Calculated properties

[PET-OMAD-S+D3(BJ) (machine-learned potential)] Al6P5As in P3m1, at 1 GPa: mean κ_lat (T = 300 K) = 38.98 W/(m·K), phonon thermal conductivity perpendicular to the c-axis at 300 K = 45.05 W/(m·K), phonon thermal conductivity along the c-axis at 300 K = 26.85 W/(m·K), directionally averaged lattice thermal conductivity at 300 K without isotope scattering = 38.98 W/(m·K)
[PET-OMat-S+D3(BJ) (machine-learned potential)] trigonal AlSBr in P3m1, #156: mean κ_lat (T = 300 K) = 3.835 W/(m·K), phonon thermal conductivity perpendicular to the c-axis at 300 K = 4.973 W/(m·K), phonon thermal conductivity along the c-axis at 300 K = 1.557 W/(m·K), directionally averaged lattice thermal conductivity at 300 K without isotope scattering = 3.850 W/(m·K)
[PET-OMat-S (machine-learned potential)] tetragonal BeZnS₂ in P4̄m2, #115, -1.5% strain applied along the [001] axis: mean κ_lat (T = 300 K) = 25.66 W/(m·K), phonon thermal conductivity perpendicular to the c-axis at 300 K = 29.01 W/(m·K), phonon thermal conductivity along the c-axis at 300 K = 18.98 W/(m·K), directionally averaged lattice thermal conductivity at 300 K without isotope scattering = 28.25 W/(m·K)
[PET-MAD-S 1.6 (machine-learned potential)] tetragonal Cu₂HgSnS₄ in I4̄2m, #121: mean κ_lat (T = 300 K) = 1.832 W/(m·K), phonon thermal conductivity perpendicular to the c-axis at 300 K = 2.006 W/(m·K), phonon thermal conductivity along the c-axis at 300 K = 1.484 W/(m·K), directionally averaged lattice thermal conductivity at 300 K without isotope scattering = 1.845 W/(m·K)
[PET-MAD-S 1.6 (machine-learned potential)] rhombohedral Al₅AsSb₄ in R3m, #160, at a pressure of 0.5 GPa: mean κ_lat (T = 300 K) = 30.25 W/(m·K), phonon thermal conductivity perpendicular to the c-axis at 300 K = 32.95 W/(m·K), directionally averaged lattice thermal conductivity at 300 K without isotope scattering = 30.81 W/(m·K)